| compound | space group | method | result |
|---|---|---|---|
| YAlHfN2 | C2/m | r²SCAN+D3(BJ) | cell volume V 276.7 Å³; number of atoms in the cell 20 |
| SrBi<sub>2</sub>HfSO<sub>5</sub> | P1 | r²SCAN | cell volume V (Z = 1) 178.0 Å³ |
| TiNbCo<sub>4</sub> | F-43m | r²SCAN | cell volume V 290.8 Å³; number of formula units Z 4; volume per atom 12.12 Å³ |
| PbAl2O4 | Ama2 | GGA-PBEsol | cell volume V 397.1 Å³; number of formula units Z 4 |